Simulation summary

[r2SCAN+rVV10] SrSn4Se6 (No. 1): electron effective mass at 19° from the normal to the ab plane = 0.23 mₑ, effective electron mass along a direction 25° from [010] = 0.35 mₑ, effective mass of electrons at an angle of 8° to the crystallographic a axis = 2.5 mₑ